Simulation summary

## Ni5SiB (P4/mmm)
DFT (r2SCAN) results
per-atom electron population of the occupied Ni(3d) states: 8.8
occupied Ni 3d band centre relative to EF: -2.06 eV
per-atom electron population of the occupied Si(3p) states: 3.0
occupied Si 3p band centre relative to EF: -4.94 eV
per-atom electron population of the occupied B(2p) states: 2.9
occupied B 2p band centre relative to EF: -4.15 eV

## Mn3Li2I8 (R-3m)
r²SCAN+U+rVV10 results
net magnetic moment μ: 0.00 μ_B/atom

## GaNaTe3 (Pnma)
r²SCAN+rVV10 results
net magnetic moment μ: 0.00 μ_B/atom

## hexagonal CaAgP(10-10) on top of tetragonal Cs2HgO2(001)
r²SCAN+rVV10 results
work of separation: 0.72 J/m^2
shortest nearest-neighbor distance across the interface: 2.23 angstrom
interface dipole (ID): 3.06 eV

## CuNa6F8 (I4/mmm)
DFT (r2SCAN) results
V/N: 12.8 Å^3/atom

## MnBiLiF6 (P-31c)
r²SCAN+U results
per-atom electron population of the occupied Bi(6s) states: 1.9
band center ε_6s − E_VBM of occupied Bi states: -8.65 eV
per-atom electron population of the occupied Bi(6p) states: 0.9
band center ε_6p − E_VBM of occupied Bi states: -5.64 eV
per-atom electron population of the occupied Mn(3d) states: 5.1
band center ε_3d − E_VBM of occupied Mn states: -1.75 eV

## cubic zirconium tungstate (P213), substitutional Al impurity at the Zr site (AlZr), in the growth limit that most favours this defect
r²SCAN with HSE06 band edges results
remark: further charges may be stable
E_f(q = 0, EF = E_VBM): 1.91 eV
E_f(q = -1, EF = E_VBM): 3.67 eV

## Ni4Li5N4 (P-6m2)
DFT (r2SCAN) results
net magnetic moment μ: 0.00 μ_B/atom

## Sn3Pt4PdLa2 (P-4m2)
DFT (r2SCAN) results
per-atom electron population of the occupied Pt(5d) states: 9.0
occupied Pt 5d band centre relative to EF: -3.43 eV
per-atom electron population of the occupied Sn(5s) states: 1.4
occupied Sn 5s band centre relative to EF: -8.05 eV
per-atom electron population of the occupied Sn(5p) states: 2.7
occupied Sn 5p band centre relative to EF: -3.49 eV

## B19 PtTi (Pmma)
DFT (r2SCAN) results
size of the spin moment per titanium atom with spin-orbit interaction included: 0.31 Bohr magnetons

## Y2Ge (P-62m)
DFT (r2SCAN) results
per-atom electron population of the occupied Y(4d) states: 2.0
occupied Y 4d band centre relative to EF: -1.75 eV
per-atom electron population of the occupied Ge(4s) states: 1.4
occupied Ge 4s band centre relative to EF: -8.41 eV
per-atom electron population of the occupied Ge(4p) states: 3.2
occupied Ge 4p band centre relative to EF: -2.22 eV

## Ag6Y2Ca (P6/mmm)
DFT (r2SCAN) results
abs. cross section per particle volume (small sphere in water, 400–700 nm): 38 μm²/μm³
abs. cross section per particle volume (small sphere in water, 700–1350 nm): 4.2 μm²/μm³

## Eu2GeI6 (P-31m)
r²SCAN+rVV10 results
ab-plane effective electron mass: 1.0 mₑ
me*[001]: 0.89 mₑ

## titanium trisulfide (Cmcm)
r²SCAN with spin–orbit coupling results
remark: The undoped crystal's own electrons and holes change the coefficient by 10 μV/K or more up to 10¹⁹ per cm³ at 600 K and up to 10¹⁹ at 900 K, and the second set's often at heavier doping and lower temperature too. Those values hang on the gap, and on giving electrons and holes the same relaxation time. r2SCAN usually makes a gap too narrow. HSE06 gives these bands a gap of 1.00 eV
undoped thermopower S at room temperature with relaxation time inversely proportional to the DOS: 227 uV/K
undoped thermopower S at 600 K with relaxation time inversely proportional to the DOS: 116 uV/K
undoped thermopower S at 900 K with relaxation time inversely proportional to the DOS: 72 uV/K

## LaPt2 (Cmcm)
DFT (r2SCAN) results
DOS at the Fermi level (SOC included): 0.42 per eV per atom
atomization energy per atom with SOC: 5.81 eV atom⁻¹

## HgK2Cl4(001) surface (C2/m), thickness t = 6.9 Å
hybrid DFT (HSE06) results
calculated direct gap Eg,dir: 4.539 eV